1. MoFe3 [Cmcm]: TM net magnetization 1.5 μB/atom